When Sn2TlCl5 (space group I4/mcm, #140) is calculated with r2SCAN+rVV10, the total magnetic moment is 0.00 μB per formula unit.

We ran r2SCAN+rVV10 on Sn2SiTe6 (space group P-1, #2) and found that its magnetic moment per formula unit is 0.00 μB.

When SbO5N (space group P21/c, #14) is calculated with rev-vdW-DF2, the net moment is 0.00 μB/formula unit.

When AgGd3GeS7 (space group P63, #173) is calculated with r2SCAN, the total spin moment per formula unit is 7.00 μB.

When TaRuC2 (space group P4/mmm) is calculated with SCAN (remark: another spin order may be lower), the total magnetic moment is 0.81 μB per formula unit.

When FeCuSrO3 (space group Amm2, #38) is calculated with PBEsol (remark: another spin order may be lower), the net magnetic moment per f.u. is 3.87 μB.

We ran PBEsol on CsCl-type CoTi and found that its net magnetic moment is 0.7 μB/formula unit.

We ran r2SCAN on Fe2ThSi2 (space group Fmmm, #69) and found that its magnetic moment is 0.00 μB per formula unit.

We ran PBEsol+SOC on Co2NiIn (space group P4/mmm) (remark: another spin order may be lower) and found that its total magnetic moment per formula unit is 3.05 μB.

When Pu2ThCe3N6 (space group C2/m, #12) is calculated with r2SCAN, the total magnetic moment is 0.00 μB per formula unit.

We ran LDA on MnCuRbN2 (space group P-4m2, #115) (remark: another spin order may be lower) and found that its total spin moment is 2.82 μB/formula unit.

We ran PBEsol on NiPd2Co (space group Pmm2, #25) (remark: another spin order may be lower) and found that its net moment is 3.21 μB/formula unit.

We ran r2SCAN+rVV10 on HgMgSe2 (space group I-42d, #122) and found that its total magnetic moment per formula unit is 0.00 μB.

When Ga2Au2Gd (space group P4/nmm, #129) is calculated with PBE+U, the total spin moment is 0.00 μB per formula unit.

We ran r2SCAN+rVV10 on Na4BaBi2 (space group R-3m) and found that its total magnetic moment per formula unit is 0.00 μB.

We ran r2SCAN+rVV10 on SrLa2Se4 (space group I-42d) and found that its total magnetic moment is 0.00 μB/formula unit.

We ran r2SCAN on BiSr6O8 (space group Fm-3m, #225) (remark: the magnetic order is undecided) and found that its magnetic moment is 0.62 μB per formula unit.

We ran PBEsol+SOC on La2CrNiO6 (space group R-3) (remark: another spin order may be lower) and found that its magnetic moment per formula unit is 4.00 μB.

We ran r2SCAN on In4AuEu (space group Cmcm, #63) and found that its magnetic moment is 0.00 μB per formula unit.

We ran r2SCAN+D4 on honeycomb IrNa2O3 (remark: in its own antiferromagnetic order) and found that its total magnetic moment is 0.00 μB per formula unit.

We ran r2SCAN on Al4Sc4YGd (space group P-4n2, #118) and found that its total magnetic moment is 0.00 μB per formula unit.

When ScSbTe3 (space group P21/m, #11) is calculated with r2SCAN+rVV10, the magnetic moment is 0.00 μB/formula unit.

When IrLaGe (space group I41md, #109) is calculated with r2SCAN+rVV10, the total magnetic moment is 0.00 μB per formula unit.

When half-Heusler NiDySb is calculated with HSE06 (remark: other calculations of this phase find no net moment), the net moment per formula unit is 5.01 μB.